First-principles data

GeSi₄C₅ [R3m]
functional: LDA
volume of the unit cell (hexagonal axes, 30 atoms): 310.3 Å³

NaAgCl2 [P3m1]
functional: PBE
volume of the unit cell: 270.7 Å³
number of atoms in the cell: 12

ErPaMoO₆ [P4₂nm]
functional: r2SCAN
volume of the unit cell (Z = 2): 247.0 Å³

yttrium orthoaluminate [Cc]
functional: PBE
volume of the unit cell (20 atoms): 301.8 Å³

Hf₂WPt [Fm3̄m]
functional: PBEsol
volume of the unit cell (Z = 4): 280.8 Å³

RuOs3Al12 [Pmm2]
functional: HSE06
volume of the unit cell: 244.3 Å³
number of atoms in the cell: 16
volume per atom: 15.27 Å³

Mg₃TaPd₄ [P4/mmm]
functional: mBEEF
volume of the unit cell: 123.6 Å³
number of formula units Z: 1
volume per atom: 15.45 Å³

PbGe₃STe₃ [Cm]
functional: r2SCAN
remark: doubtful: it relaxed to a cell whose proportions differ from the given one's by over 8%
volume of the unit cell: 452.1 Å³
number of atoms in the cell: 16
volume per atom: 28.26 Å³

CdZnTe₂ [I4̄2d]
functional: PET-OMat-S (machine-learned potential)
volume of the unit cell: 524.1 Å³
number of formula units Z: 4

Ti₅Cd₃ [Cmmm]
functional: LDA
volume of the unit cell (Z = 2): 271.4 Å³

Rb₂AgAuSe₂ [P6̄m2]
functional: mBEEF
volume of the unit cell (Z = 1): 181.5 Å³

K2Li2HfS4 [C2/m]
functional: PBEsol
volume of the unit cell: 373.6 Å³
number of formula units Z: 2

Ba4SbBiO [I4mm]
functional: r2SCAN
volume of the unit cell (14 atoms): 523.4 Å³
volume per atom: 37.39 Å³

magnesium polonide [F4̄3m]
functional: r2SCAN+SOC
volume of the unit cell (Z = 4): 296.4 Å³
volume per atom: 37.05 Å³

Hg2SO4 [P2/c]
functional: optB86b-vdW
volume of the unit cell (14 atoms): 238.4 Å³

tetragonal arsenic pentoxide
functional: r2SCAN
volume of the unit cell: 343.6 Å³
number of atoms in the cell: 28

Zr₆In₂N [Fm3̄m]
functional: r2SCAN
volume of the unit cell: 730.4 Å³
number of formula units Z: 4

Ta₂VRu₃Co₃Pt₃ [P1̄]
functional: HSEsol
volume of the unit cell: 157.8 Å³
number of formula units Z: 1

Si3O6S [P21]
functional: r2SCAN
volume of the unit cell (40 atoms): 672.0 Å³

BeZnSe₂ [Pmc2₁]
functional: MACE-MPA-0 (machine-learned potential)
volume of the unit cell: 164.5 Å³
number of atoms in the cell: 8

Zr₂N [I4₁/amd]
functional: HSEsol
volume of the unit cell: 191.0 Å³
number of formula units Z: 4
volume per atom: 15.92 Å³

CoO [P42/mmc]
functional: OFR2
volume of the unit cell: 37.04 Å³
number of formula units Z: 2
volume per atom: 9.260 Å³

TaCu5 [C2/m]
functional: PBEsol
volume of the unit cell (12 atoms): 150.5 Å³

Pb₃GeSn₂ [Imm2]
functional: PET-OMAD-S (machine-learned potential)
volume of the unit cell (Z = 2): 429.2 Å³